Calculated properties

| crystal | symmetry | case | functional | result |
|---|---|---|---|---|
| Li3Mg3Cu | R3m | - | PBEsol, harmonic | ratio of the lowest phonon gap's upper edge to its lower (1 if there is no gap) by PBEsol 1.09; zero-point energy by PBEsol 39.2 meV per atom; vibrational entropy at 298 K by PBEsol 204.4 J/(mol K); harmonic heat capacity at 298 K by PBEsol 158.2 J/(mol K) |
| CdCsAs | P6_3/mmc, No. 194 | element: Cs | PBEsol, harmonic | ratio of the lowest phonon gap's upper edge to its lower (1 if there is no gap) by PBEsol 1.37; zero-point energy by PBEsol 16.8 meV per atom; vibrational entropy at 298 K by PBEsol 152.1 J/(mol K); mean frequency of Cs's vibrations by PBEsol 51 cm⁻¹; mean force constant of Cs by PBEsol 22 N/m; root-mean-square displacement of Cs along one axis at 0 K by PBEsol 0.0521 Å |
| Zr2BN | Cmcm | - | PBEsol, harmonic | ratio of the lowest phonon gap's upper edge to its lower (1 if there is no gap) by PBEsol 1.55; zero-point energy by PBEsol 68.0 meV per atom; vibrational entropy at 298 K by PBEsol 71.2 J/(mol K); harmonic heat capacity at 298 K by PBEsol 75.6 J/(mol K) |
| Ga2Mg2Lu | I4/mmm, No. 139 | element: Lu | PBEsol, harmonic | ratio of the lowest phonon gap's upper edge to its lower (1 if there is no gap) by PBEsol 1.12; zero-point energy by PBEsol 30.2 meV per atom; vibrational entropy at 298 K by PBEsol 180.5 J/(mol K); mean frequency of Lu's vibrations by PBEsol 68 cm⁻¹; mean force constant of Lu by PBEsol 50 N/m; root-mean-square displacement of Lu along one axis at 0 K by PBEsol 0.0389 Å |
| In2BaTe4 | I422, No. 97 | element: Ba | harmonic phonons (PBEsol, with r2SCAN's Born charges) | ratio of the lowest phonon gap's upper edge to its lower (1 if there is no gap) by PBEsol 1.08; zero-point energy by PBEsol 17.4 meV per atom; vibrational entropy at 298 K by PBEsol 344.4 J/(mol K); harmonic heat capacity at 298 K by PBEsol 170.8 J/(mol K); mean frequency of Ba's vibrations by PBEsol 72 cm⁻¹ |
| Al2IrLi3 | P-3m1, No. 164 | - | PBEsol, harmonic | ratio of the lowest phonon gap's upper edge to its lower (1 if there is no gap) by PBEsol 1.05; zero-point energy by PBEsol 51.0 meV per atom; vibrational entropy at 298 K by PBEsol 139.8 J/(mol K) |
| AlB2-type ScB2 | - | - | PBEsol, harmonic | ratio of the lowest phonon gap's upper edge to its lower (1 if there is no gap) by PBEsol 1; zero-point energy by PBEsol 91.5 meV per atom; vibrational entropy at 298 K by PBEsol 33.0 J/(mol K); harmonic heat capacity at 298 K by PBEsol 47.7 J/(mol K) |
| Al2Mo3Si4 | C222, No. 21 | - | PBEsol, harmonic | ratio of the lowest phonon gap's upper edge to its lower (1 if there is no gap) by PBEsol 1; zero-point energy by PBEsol 51.9 meV per atom; vibrational entropy at 298 K by PBEsol 188.1 J/(mol K); harmonic heat capacity at 298 K by PBEsol 191.7 J/(mol K) |
| Mg3Rh4As | Im-3m | element: As | PBEsol, harmonic | ratio of the lowest phonon gap's upper edge to its lower (1 if there is no gap) by PBEsol 1.48; zero-point energy by PBEsol 38.4 meV per atom; vibrational entropy at 298 K by PBEsol 233.6 J/(mol K); mean frequency of As's vibrations by PBEsol 146 cm⁻¹; mean force constant of As by PBEsol 98 N/m; root-mean-square displacement of As along one axis at 0 K by PBEsol 0.0404 Å |
| AcYCs2S4 | R-3m, No. 166 | - | PBEsol, harmonic | ratio of the lowest phonon gap's upper edge to its lower (1 if there is no gap) by PBEsol 1.12; zero-point energy by PBEsol 25.8 meV per atom; vibrational entropy at 298 K by PBEsol 317.6 J/(mol K); harmonic heat capacity at 298 K by PBEsol 190.4 J/(mol K) |
| ZnMgCs2Cl6 | Fm-3m, No. 225 | - | PBEsol, harmonic | ratio of the lowest phonon gap's upper edge to its lower (1 if there is no gap) by PBEsol 1; zero-point energy by PBEsol 23.7 meV per atom; vibrational entropy at 298 K by PBEsol 407 J/(mol K); harmonic heat capacity at 298 K by PBEsol 240 J/(mol K); frequency of the octahedra's tilt by PBEsol (negative if imaginary) 70 cm⁻¹ |
| TlNaS2 | I4/mcm, No. 140 | element: Na | PBEsol, harmonic | ratio of the lowest phonon gap's upper edge to its lower (1 if there is no gap) by PBEsol 1.08; zero-point energy by PBEsol 26.4 meV per atom; vibrational entropy at 298 K by PBEsol 162.4 J/(mol K); mean frequency of Na's vibrations by PBEsol 102 cm⁻¹; mean force constant of Na by PBEsol 15 N/m; root-mean-square displacement of Na along one axis at 0 K by PBEsol 0.0917 Å |
| NbLi4S2Cl3 | P-6m2, No. 187 | - | PBEsol, harmonic | ratio of the lowest phonon gap's upper edge to its lower (1 if there is no gap) by PBEsol 1; zero-point energy by PBEsol 44.8 meV per atom; vibrational entropy at 298 K by PBEsol 246 J/(mol K); harmonic heat capacity at 298 K by PBEsol 221 J/(mol K) |
| YGeB | I4_1md, No. 109 | element: Ge | PBEsol, harmonic | ratio of the lowest phonon gap's upper edge to its lower (1 if there is no gap) by PBEsol 1.3; zero-point energy by PBEsol 50.9 meV per atom; vibrational entropy at 298 K by PBEsol 70.2 J/(mol K); mean frequency of Ge's vibrations by PBEsol 204 cm⁻¹; mean force constant of Ge by PBEsol 206 N/m; root-mean-square displacement of Ge along one axis at 0 K by PBEsol 0.0361 Å |
| ReCa2H6 | Fm-3m, No. 225 | element: H | PBEsol, harmonic | ratio of the lowest phonon gap's upper edge to its lower (1 if there is no gap) by PBEsol 1.91; zero-point energy by PBEsol 125.6 meV per atom; vibrational entropy at 298 K by PBEsol 136.8 J/(mol K); mean frequency of H's vibrations by PBEsol 937 cm⁻¹; mean force constant of H by PBEsol 70 N/m; root-mean-square displacement of H along one axis at 0 K by PBEsol 0.1562 Å |
| CuLa2CsTeSe3 | Cmcm, No. 63 | element: Cu | PBEsol, harmonic | ratio of the lowest phonon gap's upper edge to its lower (1 if there is no gap) by PBEsol 1; zero-point energy by PBEsol 20.1 meV per atom; vibrational entropy at 298 K by PBEsol 353.6 J/(mol K); mean frequency of Cu's vibrations by PBEsol 103 cm⁻¹; mean force constant of Cu by PBEsol 46 N/m; root-mean-square displacement of Cu along one axis at 0 K by PBEsol 0.0549 Å |
| Pb2EuCaLi4 | P4/mmm, No. 123 | - | PBEsol, harmonic | ratio of the lowest phonon gap's upper edge to its lower (1 if there is no gap) by PBEsol 2.1; zero-point energy by PBEsol 35.4 meV per atom; vibrational entropy at 298 K by PBEsol 278.4 J/(mol K); harmonic heat capacity at 298 K by PBEsol 181.6 J/(mol K) |
| AcYS2 | R-3m, No. 166 | - | PBEsol, harmonic | ratio of the lowest phonon gap's upper edge to its lower (1 if there is no gap) by PBEsol 1.9; zero-point energy by PBEsol 33.3 meV per atom; vibrational entropy at 298 K by PBEsol 132.8 J/(mol K); harmonic heat capacity at 298 K by PBEsol 92.8 J/(mol K) |
| TiNa2F6 | P-31m, No. 162 | - | PBEsol, harmonic | ratio of the lowest phonon gap's upper edge to its lower (1 if there is no gap) by PBEsol 1.42; zero-point energy by PBEsol 49.7 meV per atom; vibrational entropy at 298 K by PBEsol 228.6 J/(mol K) |
| BiSr3KO6 | R-3c, No. 167 | element: Sr | PBEsol, harmonic | ratio of the lowest phonon gap's upper edge to its lower (1 if there is no gap) by PBEsol 1.03; zero-point energy by PBEsol 46.4 meV per atom; vibrational entropy at 298 K by PBEsol 294 J/(mol K); mean frequency of Sr's vibrations by PBEsol 126 cm⁻¹; mean force constant of Sr by PBEsol 96 N/m; root-mean-square displacement of Sr along one axis at 0 K by PBEsol 0.0422 Å |
| AlLaGe | I4_1md, No. 109 | element: Ge | PBEsol, harmonic | ratio of the lowest phonon gap's upper edge to its lower (1 if there is no gap) by PBEsol 1.65; zero-point energy by PBEsol 32.4 meV per atom; vibrational entropy at 298 K by PBEsol 101.1 J/(mol K); mean frequency of Ge's vibrations by PBEsol 151 cm⁻¹; mean force constant of Ge by PBEsol 123 N/m; root-mean-square displacement of Ge along one axis at 0 K by PBEsol 0.0432 Å |
| Al2NiLi | Fm-3m, No. 225 | element: Li | PBEsol, harmonic | ratio of the lowest phonon gap's upper edge to its lower (1 if there is no gap) by PBEsol 1.5; zero-point energy by PBEsol 53.6 meV per atom; vibrational entropy at 298 K by PBEsol 85.6 J/(mol K); mean frequency of Li's vibrations by PBEsol 447 cm⁻¹; mean force constant of Li by PBEsol 86 N/m; root-mean-square displacement of Li along one axis at 0 K by PBEsol 0.0778 Å |
| HgAu3Pd4 | Im-3m, No. 229 | - | PBEsol, harmonic | ratio of the lowest phonon gap's upper edge to its lower (1 if there is no gap) by PBEsol 1.06; zero-point energy by PBEsol 22.0 meV per atom; vibrational entropy at 298 K by PBEsol 336.8 J/(mol K); harmonic heat capacity at 298 K by PBEsol 193.6 J/(mol K) |
| AlMgKP2 | C2/m, No. 12 | element: K | PBEsol, harmonic | ratio of the lowest phonon gap's upper edge to its lower (1 if there is no gap) by PBEsol 1; zero-point energy by PBEsol 41.2 meV per atom; vibrational entropy at 298 K by PBEsol 146.5 J/(mol K); mean frequency of K's vibrations by PBEsol 81 cm⁻¹; mean force constant of K by PBEsol 16 N/m; root-mean-square displacement of K along one axis at 0 K by PBEsol 0.0761 Å |